PET-MAD-S 1.6 (machine-learned potential) gives AuAlSnSe4 [I-4] a K_0 of 33 GPa.
GGA-PBEsol gives MgScIrSn [F-43m] a K_0 of 129 GPa.
r²SCAN predicts that Cu2PSe4 [I-42m] has a K_0 of 41 GPa.
r²SCAN predicts that TaNi5Cu2 [I4/mmm] has a K_0 of 213 GPa.